crystal	space group	functional	result
CdCu2In2Se5	Cm	r2SCAN meta-GGA	unit cell volume 508.0 Å³; number of formula units Z 2; volume per atom 25.40 Å³
Mg2Zn2SSe3	Pmm2	r2SCAN meta-GGA	conventional cell volume (8 atoms) 188.8 Å³
FeRuIrGa	F-43m	r2SCAN meta-GGA	unit cell volume 214.9 Å³; number of atoms in the cell 16
TaP2O7	Pa-3	r2SCAN meta-GGA	unit cell volume (40 atoms) 583.2 Å³; volume per atom 14.58 Å³